DFT results

formula; space group; case; functional; remark; surface semilocal ionisation energy [eV]; surface semilocal electron affinity [eV]
Ag2CdGeS4; Pmn21; (010) surface; r2SCAN+rVV10; -; 5.69; 4.63
GaAl3O6; R-3; (0001) surface; r2SCAN; from the mean of two faces 0.5 eV apart; 6.83; 1.01
(001) monoclinic In3O6H4F surface; P21/m, monoclinic; -; r2SCAN+rVV10; -; 8.57; 5.54